Calculations on electrons as charge carriers in CaSnS2 in P21/m with r2SCAN + SOC (remark: The undoped crystal's own electrons and holes change the coefficient by 10 μV/K or more up to 10¹⁸ per cm³ at 900 K, and the second set's often at heavier doping and lower temperature too. Those values hang on the gap, and on giving electrons and holes the same relaxation time. r2SCAN usually makes a gap too narrow. HSE06 gives these bands a gap of 0.81 eV) yield a highest power factor over relaxation time (600 K) of 10 ×10¹⁰ W/(m K² s) and a highest power factor over relaxation time (900 K) of 22 ×10¹⁰ W/(m K² s).